Crystal  Space group  Theory  Remark  B/G  Longitudinal acoustic velocity [km/s]  Speed of sound (transverse waves) [km/s]  v<sub>m</sub> [km/s]  θ<sub>D</sub> [K]  Amorphous limit of the lattice thermal conductivity [W/m·K]
silver tantalum fluoride Ag<sub>3</sub>TaF<sub>8</sub>  C2/c, monoclinic  r2SCAN  -  9.16  3.12  0.96  1.10  136  0.49
Ti2NiPtAl2  P-6m2  r2SCAN  metallic, and in good metals electrons carry most of the heat  2.67  5.58  2.79  3.13  381  1.0